Computed values

compound, space group, case, functional, refractive index n at 250 nm (below the direct band gap), birefringence at 250 nm (if below the direct band gap)
KB₂PO₆, "Cc, monoclinic", "gap: HSE06, wavelength: 250, thickness: 500", "r2SCAN+rVV10 with independent particles and HSE06's gap, at 250 nm", 1.55, 0.044